First-principles data

| crystal | space group | theory | unit-cell volume [Å³] | number of formula units Z |
|---|---|---|---|---|
| Al4NP2Sb | No. 115 | HSE06 | 152.0 | 1 |